Computed values

crystal & space group & theory & unit cell volume [Å³] & number of formula units Z \\
\hline
Sr$_2$SO & P4/mmm, tetragonal & PBE & 93.61 & 1 \\